Ba₂CaS₃ in P3̄m1 by r²SCAN+rVV10 => Pugh's ratio B/G 1.72, longitudinal sound velocity 4.80 km s⁻¹, S-wave velocity VS 2.75 km s⁻¹, average sound speed v_avg 3.05 km s⁻¹, TD 295 K, glass limit of κ_lat 0.61 W/(m K)